Computed values

## Rb2TeO2F4, thin (110)-oriented layer, thickness ≈ 10 Å, indexed as {10-10} in the underlying hexagonal cell
r2SCAN results
CBM depth below vacuum: 2.00 eV

## MgHg2Te3 (010) surface (No. 9), 13.7 Å thick film
r2SCAN+D3(BJ) results
CBM depth below vacuum: 4.13 eV

## ScTeI, S_Te center in a sheet, 1 out of 12
PBEsol results
remark: doubtful
CBM depth below vacuum: 4.51 eV

## Ba4ZrO6 (R-3c), (01-12) surface, ending in O over 2 Ba, from the bulk band edges
HSE06 results
CBM depth below vacuum: -1.10 eV